formula, space group, functional, result
Ru2Al3, I4/mmm, r2SCAN, net magnetic moment 0.00 μB per formula unit
Y4Sb3Te, Pmmm, r2SCAN+rVV10, magnetic moment per formula unit 0.00 μB